{"formula": "Co2MnNiB2", "sg": "Fmm2", "xc": "hybrid DFT (HSE06)", "volume of the conventional unit cell (24 atoms) [Å³]": 221.3, "volume per atom [Å³]": 9.222}
{"formula": "Hf6FeCo2N6", "sg": "Fmmm, No. 69", "xc": "DFT (r2SCAN)", "volume of the conventional unit cell [Å³]": 692.5, "number of formula units Z": 4}